DFT results

According to r2SCAN, the (201) facet of orthorhombic IrLaO₃ in Pnma has a surface formation energy of 1.4 J/m². According to r2SCAN, monoclinic SbP₄O₁₂ in P2₁ has a 2p orbital population per O atom (occupied states) of 4.8 and a centroid of the occupied O 2p PDOS (E_VBM = 0) of -4.49 eV. According to PBEsol, Zr2TiMo3N6 in P312 has a computed electronic band gap of 0.0 eV. According to r2SCAN, rhombohedral PmNd₄Ce₃N₈ in R3̄m has a ⟨V_Bader⟩(Ce) of 17.8 Å³, a ⟨V_Bader⟩(Nd) of 17.9 Å³, a ⟨V_Bader⟩(Pm) of 17.0 Å³ and a ⟨V_Bader⟩(N) of 15.6 Å³. At the r2SCAN+rVV10 level, TlPbSnBr6 in P-31c shows an E_hull of 100 meV atom⁻¹, a cohesive energy Ec of 2.82 eV/atom, a density of 5.09 g/cm^3 and a formation energy E_f calculated with spin–orbit coupling (SOC) of -0.785 eV/atom. At the r2SCAN+U level, CaLaFeTiO6 in Pc (at 600 K) shows a frequency at which the normalised accumulated lattice thermal conductivity for 100 nm crystallites reaches 50% of 66 cm^-1 and a frequency at which the normalised accumulated lattice thermal conductivity for 100 nm crystallites reaches 90% of 324 cm^-1. At the r2SCAN level, orthorhombic IrYH₃ in Cmcm shows a 4d orbital population per Y atom (occupied states) of 2.0, a centroid of the occupied Y 4d PDOS (EF = 0) of -4.29 eV, a 5d orbital population per Ir atom (occupied states) of 8.0, a centroid of the occupied Ir 5d PDOS (EF = 0) of -3.54 eV, a 1s orbital population per H atom (occupied states) of 1.1 and a centroid of the occupied H 1s PDOS (EF = 0) of -6.68 eV. At the HSE06 level, Ga on Si's site next to a vacancy of C in 4H-SiC in P63mc shows a trap level Et − Ev (+1/0) of 2.07 eV, a trap depth Ec − Et (+1/0) of 1.07 eV, a trap level Et − Ev (0/-1) of 2.46 eV and a trap depth Ec − Et (0/-1) of 0.68 eV.